Q: What does r2SCAN+U give for Sr2FeGaO5 in Cmc21, no. 36?
A: The average Sr vibrational frequency ω_av is 148 cm-1, the average Fe vibrational frequency ω_av is 231 cm-1, the average Ga vibrational frequency ω_av is 243 cm-1 and the average O vibrational frequency ω_av is 398 cm-1.

Q: What does r2SCAN + SOC give for holes in cubic LaAlO3 in Pm-3m?
A: The peak thermoelectric power factor per relaxation time at 300 K is 44 ×10¹⁰ W/(m K² s), the peak thermoelectric power factor per relaxation time at 600 K is 92 ×10¹⁰ W/(m K² s) and the peak thermoelectric power factor per relaxation time at 900 K is 130 ×10¹⁰ W/(m K² s).